La3SbAs2 (Immm) | r2SCAN+rVV10 | sunlight absorbed by an opaque piece 64 % | daylight through a 10 nm film 44 % | width of hyperbolic range 0.00 eV | mean interband ε2 from 800 to 2500 nm 10
C18H26 (P-1) | r2SCAN+rVV10 | energy above hull 113 meV/atom | cohesive energy 4.61 eV/atom | density 1.19 g/cm³
CaSeO4·2H2O (C2/c) | r2SCAN+rVV10 | shear modulus 17.4 GPa | Young's modulus 46.5 GPa | Poisson ratio 0.33 | density 2.83 g/cm³ | hydrostatic bulk modulus 45.0 GPa | universal anisotropy index 1.4 [observed: density = 2.68 g/cm³ (293 K)]
AgFr2Br4 (I4/mmm) | r2SCAN+rVV10 | states at the Fermi level 0.45 per eV per atom